First-principles data

Calculations on TbOsB4 (Pbam) with DFT (r2SCAN) (remark: metallic, and in good metals electrons carry most of the heat) yield a Pugh's ratio B/G of 1.26, a vl of 6.91 km s⁻¹, a shear sound velocity of 4.29 km s⁻¹, a mean sound velocity vm of 4.73 km s⁻¹, a Debye temperature θD of 649 K and a lower limit of lattice thermal conductivity of 1.8 W/mK.
With r2SCAN with HSE06's shift, we obtain for amorphous Ge46Te54 oxide (remark: a learned potential made the glass) a calculated Eg (Tauc) of 3.872 eV and a refractive index n at λ = 633 nm of 1.965.
With DFT (r2SCAN), we obtain for Mo4W5Ta (P4/mmm, tetragonal) (ε_biax = -1.5% in the (001) plane) a lattice strain perpendicular to the (001) planes of 1.201 %.
With BEEF-vdW, we obtain for GdAu2Si2 (I4/mmm) a magnetic moment per atom of 1.38 Bohr magnetons per atom.
With r2SCAN + spin-orbit coupling, we obtain for electrons in Ta3AlC2 (P63/mmc) (remark: The undoped crystal's own electrons and holes change the coefficient by 10 μV/K or more up to 10²⁰ per cm³ at 300 K, up to 10²¹ at 600 K and up to 10²¹ at 900 K, and the second set's often at heavier doping and lower temperature too. Those values hang on the overlap, and on giving electrons and holes the same relaxation time. r2SCAN can close a real gap. HSE06 gives these bands no gap) a thermopower at room temperature for a doping level of 1e+18 cm⁻³ of -14 μV/K, a thermopower at room temperature for a doping level of 1e+19 cm⁻³ of -15 μV/K, a thermopower at room temperature for a doping level of 1e+20 cm⁻³ of -28 μV/K and a thermopower at room temperature for a doping level of 1e+21 cm⁻³ of -41 μV/K.
Calculations on FeMnMgO4 (P4122, tetragonal) with r2SCAN+U yield an energy above hull (E_hull) of 6 meV atom⁻¹ and a theoretical density of 4.49 g/cm^3.
Calculations on Na2K2SSe (P4mm, tetragonal) with HISS yield a calculated VBM–CBM gap of 3.64 eV.
With r2SCAN+rVV10, we obtain for OsAg2RbBr8 (P-1, triclinic) a DOS at the Fermi level (SOC included) of 0.40 per eV per atom.